Computed values

With r²SCAN+rVV10, we obtain for a PdNb₂S₆(401̄) slab (C2/m, No. 12) (S-terminated, with S, Nb, S and Pd beneath) a surface energy of 0.34 J/m2.
Calculations on SnZrSb (Fddd, No. 70) with r2SCAN yield an absorption of a small sphere in water (400 to 700 nm) of 11 μm²/μm³ and an absorption of a small sphere in water (700 to 1350 nm) of 4.1 μm²/μm³.
Calculations on Hf3Fe (Cmcm) with PBEsol+DMFT yield a largest lasting moment of a d shell in the paramagnet of 0.245 μB, a largest instantaneous moment of a d shell of 1.737 μB and a mass enhancement of the quasiparticles of 1.114.
With r²SCAN+U, we obtain for MoPb₂NaF₈ (P2/m, No. 10) a distance to the next valence band of its spin of 0.14 eV.
With r2SCAN, we obtain for V6SnSb (Amm2) a mean field temperature of 605 K and a Curie Weiss temperature of -898 K.
With r2SCAN, we obtain for half-Heusler PtMgSb (F4̄3m, No. 216) ((110) biaxial strain, ε = +0.5%) a volume of 20.9 Å³/atom.
Calculations on Rh₂CoSc₃ (P4/mmm, No. 123) with r2SCAN yield a density of 6.82 g/cm³.
Calculations on Co₄MgP₂ (P4₂/mnm, No. 136) with r2SCAN yield a mean Bader basin volume (Mg) of 5.4 Å³, a mean Bader basin volume (Co) of 11.1 Å³ and a mean Bader basin volume (P) of 16.1 Å³.
With r²SCAN and r²SCAN+rVV10, we obtain for Al₂ZnTeSe₃ (P1, No. 1) a highest polar longitudinal frequency of 388 cm-1.
Calculations on C₁₂H₁₄MnN₄O₁₄ (P1̄, No. 2) with r²SCAN+U+rVV10 yield a mean electron effective mass of 2.40 m_e.
With r2SCAN, we obtain for a pair made of substitutional nitrogen on the oxygen site and substitutional hafnium on the silicon site in α-quartz silica (remark: Hf_Si–N_O(+3) may not be converged) a transition level above valence band (+3/+2) of -0.70 eV.
With r2SCAN, we obtain for PtRb₂C₂ (P3̄m1, No. 164) (T/K = 300) a median speed (heat carriers along the best direction) of 6.3 km/s and a median lifetime (heat carriers along the best direction) of 2.6 ps.
With r2SCAN, we obtain for NiPbIO₆ (P312, No. 149) a nearest neighbours (I–O) of 1.89 Å, a nearest neighbours (Ni–O) of 1.95 Å and a nearest neighbours (Pb–O) of 2.53 Å.
Calculations on Al₂Rh₃Ba (P6/mmm, No. 191) (in the unit cell of BaRh₃Sn₂) with r²SCAN+SOC yield a calculated band gap of 0.00 eV.
With r2SCAN, we obtain for Sr2PtO4 (Cmce) a hole mass (along c) of 1.1 m_e and a hole mass (along a) of 1.5 m_e.
Calculations on Sr₂TeO₅ (Cmcm, No. 63) with r²SCAN shifted to the HSE06 gap yield a refractive index at 589 nm (along a) of 1.79, a refractive index at 589 nm (along b) of 1.78 and a refractive index at 589 nm (along c) of 1.78.